Formula; Symmetry; Method; Result
Ge2Si2Sm3; #71; r2SCAN meta-GGA; "conventional cell volume (Z = 2) 311.1 Å³; volume per atom 22.22 Å³"
Cr3MnGaSn; P4mm; PET-OMat-S (machine-learned potential); "conventional cell volume (Z = 1) 79.75 Å³; volume per atom 13.29 Å³"
NbGe2; P6222; r2SCAN meta-GGA; unit-cell volume (9 atoms) 145.5 Å³
Ag2BaGeS4; #121; HSE06+D3; "volume of the conventional unit cell 360.6 Å³; number of atoms in the cell 16; volume per atom 22.54 Å³"
CsKAu2Se2; Amm2; r2SCAN+rVV10; "conventional cell volume (12 atoms) 386.9 Å³; volume per atom 32.24 Å³"
CaCuLaZn; #156; optPBE-vdW; cell volume V (Z = 1) 107.2 Å³
K2La2O7Sr3; #71; PET-OMAD-S (machine-learned potential); "cell volume 507.7 Å³; number of formula units Z 2; volume per atom 18.13 Å³"
Al2C3N6; #12; r2SCAN meta-GGA; "volume of the unit cell 233.2 Å³; number of formula units Z 2"
FeHO2; #62; r2SCAN+U; volume of the unit cell (Z = 4) 164.2 Å³
BaNaSe; #129; r2SCAN meta-GGA; "unit cell volume 463.1 Å³; number of atoms in the cell 12; volume per atom 38.59 Å³"
cubic BaO3Zr; -; DFT (PBE); "unit cell volume 75.59 Å³; number of atoms in the cell 5; volume per atom 15.12 Å³"
ZnV2O6; Amm2; DFT (PBEsol); "unit-cell volume 267.8 Å³; number of atoms in the cell 18"
Np2O7Tl2; #12; r2SCAN meta-GGA; "cell volume 389.8 Å³; number of atoms in the cell 22"
IrScTi; #189; OFR2; unit cell volume (9 atoms) 160.5 Å³
F7IrTe; #65; r2SCAN+rVV10; "volume of the conventional unit cell 271.6 Å³; number of formula units Z 2; volume per atom 15.09 Å³"
Mo8O24Sr; #200; r2SCAN meta-GGA; "unit cell volume 437.2 Å³; number of atoms in the cell 33"